Calculated properties

Q: What does r²SCAN+rVV10 give for Rb₂Hg₃Se₄ [#72]?
A: The specific heat at constant volume at 298 K is 0.202 J/(g K).

Q: What does r²SCAN give for RbC₄N₅ [#14]?
A: The specific heat at constant volume at 298 K is 0.712 J/(g K).

Task: estimate the r²SCAN result for Ca₁₁Fe₂N₁₀ [#8].
Answer: specific heat at constant volume at 298 K 0.675 J/(g K)

Task: estimate the r²SCAN+U result for AgMnVO4 [Pnma].
Answer: specific heat at constant volume at 298 K 0.497 J/(g K)